Simulation summary

As1 Fe2 S3 (space group Pm) by DFT (r2SCAN) -> plasma frequency 1.08 eV, rms Fermi velocity 3.00 ×10⁵ m/s, resistivity times mean free path 132 ×10⁻¹⁶ Ω m², lowest plasma frequency 0.59 eV, highest plasma frequency 1.52 eV, resistivity times mean free path along best axis 74.9 ×10⁻¹⁶ Ω m²
Eu5Zr3S12 (space group P-62m) by DFT (r2SCAN) -> plasma frequency 0.37 eV, rms Fermi velocity 0.37 ×10⁵ m/s, resistivity times mean free path 148 ×10⁻¹⁶ Ω m², lowest plasma frequency 0.31 eV, highest plasma frequency 0.48 eV, resistivity times mean free path along best axis 90.7 ×10⁻¹⁶ Ω m²
ordered Sr2Zn0.5Cd0.5Bi2 (space group Cm), +2.4% biaxial strain in the (001) plane by MACE-MPA-0 (machine-learned potential) -> lowest optical phonon at the zone centre (negative if imaginary) 38.01 cm⁻¹
F1 K1 Nb2 O6 Sr1 (space group Immm), electron carriers by r2SCAN+SOC -> highest power factor over relaxation time (300 K) 9.9 ×10¹⁰ W/(m K² s), highest power factor over relaxation time (600 K) 20 ×10¹⁰ W/(m K² s), highest power factor over relaxation time (900 K) 29 ×10¹⁰ W/(m K² s)
Cu1 Si1 (space group Immm), at 10 GPa by hybrid DFT (HSE06) -> lowest optical phonon at the zone centre (negative if imaginary) 90.34 cm⁻¹
ordered AuIn0.5Al1.5 (space group P-4m2) by DFT (r2SCAN) -> states at the Fermi level 0.28 per eV per atom
La2 Sb1 Se1 (space group C2/m) by mBEEF -> density of states within about 0.4 eV of the Fermi level 0.503 states/eV per atom
substitutional Sn on the Ga site at the Pt(311)/GaN(10-10) interface, 0.67×10¹⁴ per cm² by DFT (r2SCAN) (remark: an idealized interface; this method failed its lab check on Si and Ge) -> shift of the electron barrier (doped less clean) -0.08 eV
Tl4BiCl7 (space group C2/m) by r2SCAN+rVV10 -> energy above hull 64 meV/atom, cohesive energy 2.95 eV/atom, density 5.80 g/cm³, formation energy with spin-orbit coupling -1.098 eV/atom
melt-quenched amorphous Si0.56Al0.44O1.55N0.153 by r2SCAN+rVV10 (remark: a learned potential made the glass) -> harmonic heat capacity (500 K) 0.987 J/(g K), harmonic heat capacity (600 K) 1.05 J/(g K)
Ti2N2O (space group I4/mmm) by DFT-PBEsol (remark: without LO-TO splitting) -> highest zone-center phonon frequency 772 cm⁻¹
ErO(OH) (space group P21/m) by hybrid DFT (HSE06) (remark: 4f levels left out) -> computed band gap 5.7 eV
Ga2 Mg4 Nd1 (201) (space group P42/mnm) by DFT (r2SCAN) -> surface energy 0.9 J/m²
TlCuMnCl5 (space group C2/c) by hybrid DFT (HSE06) -> computed least direct gap 1.30 eV, computed band gap with spin-orbit coupling 1.16 eV
Li2 O4 Pb1 Sr1 (space group I-42m) by the study of doping limits (r2SCAN, against HSE06's band edges) -> n-type doping limit below the conduction-band bottom -0.37 eV, p-type doping limit above the valence-band top 1.26 eV
ZrAl2B6 (space group P6/mmm) by DFT (r2SCAN) -> field gradient Vzz (Zr) 0.36 ×10²¹ V/m², field gradient's asymmetry (Zr) 0.00, quadrupole coupling size (Zr) 1.53 MHz, highest NQR line (Zr) 0.459 MHz, field gradient Vzz (Al) 0.76 ×10²¹ V/m², field gradient's asymmetry (Al) 0.00
Au1 Cr1 Te4 (space group P2/m) by r2SCAN+rVV10 -> mean phonon frequency (Au) 96 cm-1, mean phonon frequency (Cr) 205 cm-1, mean phonon frequency (Te) 108 cm-1
As8 Au3 La10 O10 (space group I4/m) by DFT (r2SCAN) -> electrons per atom (filled shells, La 5d) 1.3, band centre from the Fermi level (filled shells, La 5d) -4.27 eV, electrons per atom (filled shells, La 4f) 0.2, band centre from the Fermi level (filled shells, La 4f) -3.51 eV, electrons per atom (filled shells, Au 5d) 9.5, band centre from the Fermi level (filled shells, Au 5d) -5.19 eV
LaIr3Si2 (space group Imma) by DFT (r2SCAN) -> permittivity at 633 nm (ε1) 7.8, permittivity at 633 nm (ε2) 18
Ag2BeSnS4 (space group I-4) by DFT (r2SCAN) -> field gradient Vzz (Be) 0.012 ×10²¹ V/m², field gradient's asymmetry (Be) 0.00, quadrupole coupling size (Be) 0.016 MHz, highest NQR line (Be) 0.008 MHz, field gradient Vzz (Sn) -1.33 ×10²¹ V/m², field gradient's asymmetry (Sn) 0.00
P1 Pd6 Sr2 (space group C2/m) by DFT (r2SCAN) -> formation energy -0.6 eV per atom
In3 N1 (space group P3m1) by DFT (r2SCAN) -> formation energy 0.0 eV per atom
rooseveltite (BiAsO4) by DFT (r2SCAN) -> field gradient Vzz (Bi) -5.90 ×10²¹ V/m², field gradient's asymmetry (Bi) 0.69, quadrupole coupling size (Bi) 60.2 MHz, highest NQR line (Bi) 9.64 MHz, field gradient Vzz (As) -6.22 ×10²¹ V/m², field gradient's asymmetry (As) 0.98
C13H6Se12 (space group P-1) by TM (remark: doubtful: it includes the strain energy of another functional's geometry) -> formation energy 0.4 eV per atom